Calculated properties

Within DFT-r2SCAN, rhombohedral rubidium hexafluorobromate (R-3m, No. 166) is found to have a ΔE_hull of 0.0 meV atom⁻¹, a cohesive energy of 2.49 eV per atom and a mass density of 3.52 g/cm³.

Within r2SCAN+rVV10, tetragonal Tl₄PoBr₂ (I-42d, No. 122) is found to have a ΔE_hull of 26 meV atom⁻¹, a cohesive energy of 2.75 eV per atom, a mass density of 8.21 g/cm³ and a spin-orbit-corrected formation energy per atom of -0.548 eV per atom.

monoclinic Na₂MgNpS₄ (P2/m, No. 10) was studied in DFT-r2SCAN, where its ΔE_hull equals 20 meV atom⁻¹, its cohesive energy equals 4.21 eV per atom, its mass density equals 4.18 g/cm³ and its spin-orbit-corrected formation energy per atom equals -1.706 eV per atom.

Within DFT-r2SCAN, monoclinic SrAlTcO₅ (C2/c, No. 15) is found to have a ΔE_hull of 60 meV atom⁻¹, a cohesive energy of 5.81 eV per atom and a mass density of 4.74 g/cm³.

pyrite-type MgSe₂ (Pa-3, No. 205) was studied in DFT-r2SCAN, where its ΔE_hull equals 0.0 meV atom⁻¹, its cohesive energy equals 3.25 eV per atom and its mass density equals 4.46 g/cm³.

Within DFT-r2SCAN, rhombohedral Ti₂FeNiSb₂ (R3m, No. 160) is found to have a ΔE_hull of 0.0 meV atom⁻¹, a cohesive energy of 4.54 eV per atom, a mass density of 7.40 g/cm³ and a spin-orbit-corrected formation energy per atom of -0.571 eV per atom.

Rb2CdGeCl6 (Fm-3m) was studied in r2SCAN+rVV10, where its ΔE_hull equals 42 meV atom⁻¹, its cohesive energy equals 3.15 eV per atom and its mass density equals 3.37 g/cm³.

Within r2SCAN+rVV10, triclinic C₃H₁₀N₁₀O (P-1, No. 2) is found to have a ΔE_hull of 278 meV atom⁻¹, a cohesive energy of 4.11 eV per atom and a mass density of 1.65 g/cm³.

Within DFT-r2SCAN, K3BaCu7S6 (C2/m) is found to have a ΔE_hull of 0.0 meV atom⁻¹, a cohesive energy of 3.79 eV per atom and a mass density of 4.08 g/cm³.

monoclinic CsNiPdF₆ (C2, No. 5) was studied in r2SCAN+U, where its ΔE_hull equals 74 meV atom⁻¹ and its mass density equals 4.14 g/cm³.

Within r2SCAN+rVV10, monoclinic Rb₂TlInCl₄ (P2/m, No. 10) is found to have a ΔE_hull of 67 meV atom⁻¹, a cohesive energy of 3.14 eV per atom, a mass density of 3.91 g/cm³ and a spin-orbit-corrected formation energy per atom of -1.631 eV per atom.

monoclinic Tl₂ZrI₄Br₂ (C2/m, No. 12) was studied in r2SCAN+rVV10, where its ΔE_hull equals 15 meV atom⁻¹, its cohesive energy equals 3.23 eV per atom, its mass density equals 5.88 g/cm³ and its spin-orbit-corrected formation energy per atom equals -1.022 eV per atom.